| Formula | Space group | Functional | Remark | Result |
|---|---|---|---|---|
| BeO (beryllium oxide) | #136 | Tersoff (force field) | - | unit cell volume 63.48 Å³; number of atoms in the cell 8 |
| Th2NiC3 | Immm | r2SCAN meta-GGA | - | cell volume V 183.0 Å³; number of atoms in the cell 12 |
| ordered Hf0.25Zr0.25Ti0.5O2 | #1 | DFT (PBE) | - | cell volume (12 atoms) 130.7 Å³ |
| Ca2MgRh2In3 | #8 | r2SCAN meta-GGA | - | cell volume 354.6 Å³; number of formula units Z 2 |
| Sc2HfNiCu2Al3 | #38 | r2SCAN meta-GGA | - | cell volume V (Z = 2) 289.4 Å³ |
| Ba3Ti2ZrO9 | Amm2 | SevenNet-l3i5 (machine-learned potential) | - | volume of the unit cell (30 atoms) 421.3 Å³; volume per atom 14.04 Å³ |
| LiSrNbO4 | #82 | DFT (PBE) | - | cell volume 211.5 Å³; number of atoms in the cell 14; volume per atom 15.11 Å³ |
| Pd2Ag2Al | #139 | EAM (force field) | doubtful: it relaxed to a cell whose proportions differ from the given one's by over 8% | unit cell volume (10 atoms) 159.3 Å³ |
| NiWAs2 | #194 | PET-OMat-S (machine-learned potential) | - | cell volume V (Z = 2) 124.6 Å³ |
| Au3Ag2In | P-6m2 | BEEF-vdW | - | volume of the conventional unit cell 117.8 Å³; number of atoms in the cell 6; volume per atom 19.64 Å³ |
| SrCoCuGe2 | I-4m2 | r2SCAN meta-GGA | - | volume of the unit cell (Z = 2) 182.2 Å³ |
| NbLi7 | #225 | HSE06 hybrid DFT | - | unit cell volume 594.5 Å³; number of atoms in the cell 32; volume per atom 18.58 Å³ |